Computed values

chalcopyrite N<sub>2</sub>SnZn by r2SCAN+SOC (remark: The undoped crystal's own electrons and holes change the coefficient by 10 μV/K or more up to 10¹⁹ per cm³ at 600 K and up to 10²⁰ at 900 K, and the second set's often at heavier doping and lower temperature too. Those values, of which some even have their sign reversed, hang on the gap, and on giving electrons and holes the same relaxation time. r2SCAN usually makes a gap too narrow. HSE06 gives these bands a gap of 1.18 eV) → Seebeck coefficient α at 300 K without doping -514 μV K⁻¹, Seebeck coefficient α at 600 K without doping -225 μV K⁻¹, Seebeck coefficient α at 900 K without doping -142 μV K⁻¹
η-Fe<sub>2</sub>OTi<sub>4</sub> by r2SCAN → interband part of Im ε(ω) at a photon energy of 3 eV 19, interband part of Im ε(ω) at a photon energy of 5 eV 8.3
Ni<sub>4</sub>Rh (space group I4/mmm, No. 139), (101)-oriented surface, 10.0 Å film by PBEsol → magnetic moment per atom 0.65 μB/atom
C<sub>14</sub>H<sub>22</sub>N<sub>8</sub>O<sub>12</sub> (space group P-1, No. 2) by r2SCAN+rVV10 → DOS effective mass m<sub>d</sub>* of the conduction band 7.7 m_0, effective density of states at the conduction band edge at 300 K 5.3e+20 per cm³, ΔE to next CB 0.07 eV, hole mass 43 m_0, hole DOS effective mass 16 m_0, valence-band effective DOS at 300 K 1.7e+21 per cm³
Ca<sub>2</sub>Hf<sub>3</sub>S<sub>8</sub> (space group C2/m, No. 12), at 300 K by r2SCAN → κ<sub>lat</sub> (a axis) 3.0 W/(m K), lattice thermal conductivity κ<sub>l</sub> in the b direction 3.6 W/(m K), c-axis lattice thermal conductivity 4.5 W/(m K)
Al<sub>2</sub>AsIn<sub>4</sub>P<sub>3</sub>Sb<sub>2</sub> (space group R3, No. 146), -2.25% biaxial strain in the (10-10) plane, other dimensions held by PET-OMat-S+D3(BJ) (machine-learned potential) → E(ε) − E(0) 11.60 meV atom⁻¹, mean biaxial stress (tension positive) -3.196 GPa
TaNbMnRu (space group P4mm) by r2SCAN → rigidity modulus 101 GPa, elastic modulus 268 GPa, lateral contraction ratio ν 0.32, mass density 11.9 g/cm³, incompressibility K 253 GPa, universal anisotropy factor A<sub>U</sub> 0.19
SnSr<sub>2</sub> (space group Pnma, No. 62), (001)-oriented surface by r2SCAN → surface ionization potential (IP) 2.58 eV
MgZnSe2 (space group Pna21), Se vacancy, site 4a at 0.09 0.13 0.38 by HSE06 → (0/2+) CTL above the VBM 1.75 eV, (0/2+) CTL below the CBM 1.38 eV, (-/0) CTL above the VBM 3.09 eV, (-/0) CTL below the CBM 0.04 eV, (2-/-) CTL above the VBM 3.12 eV, (2-/-) CTL below the CBM 0.00 eV
CsO<sub>12</sub>Se<sub>2</sub>Ta<sub>3</sub> (space group P-3m1, No. 164), Ba at the Cs position, in the growth that favours it most by r2SCAN with HSE06 band edges (remark: further charges may be stable) → formation energy at the VBM for charge state +1 -1.98 eV, formation energy at the VBM for charge state 0 2.15 eV
Ni<sub>4</sub>Sc<sub>3</sub>Zn<sub>2</sub> (space group C2/m, No. 12) by HSE06 → formation energy per atom -0.43 eV/atom
AsF<sub>3</sub>MnPt<sub>2</sub> (space group Pc, No. 7) by r2SCAN+rVV10 → mass density 9.24 g/cm³, energy relative to competing phases 96 meV atom⁻¹, E<sub>coh</sub> 4.74 eV/atom, density of states at the Fermi level 0.27 per eV per atom
La2O (space group P4/mmm) by r2SCAN → high-frequency edge of the phonon DOS 313 cm^-1, mean vibrational frequency 146 cm^-1, Debye temperature θ<sub>D</sub> from the average phonon frequency 281 K, largest phonon band gap 98 cm^-1, E<sub>ZPE</sub> 27.2 meV atom⁻¹, specific isochoric heat capacity c<sub>v</sub> at T = 298 K 0.241 J g⁻¹ K⁻¹
AlCsSe<sub>2</sub> (space group Ama2, No. 40) by r2SCAN+D3(BJ)-ATM → atomic volume 37.5 Å^3/atom
Gd<sub>6</sub>MoO<sub>12</sub> (space group R-3, No. 148) by r2SCAN → pressure shift rate of the highest-frequency vibrational mode 4.6 cm-1/GPa, mode Grüneisen parameter of the highest-frequency phonon 0.93, minimum mode Grüneisen parameter for frequencies at or above 50 cm-1 0.77, K 149 GPa
Ag<sub>2</sub>CaS<sub>4</sub>Si (space group I222, No. 23) by r2SCAN → ΔE<sub>hull</sub> 32 meV atom⁻¹, E<sub>coh</sub> 3.99 eV/atom, mass density 4.03 g/cm³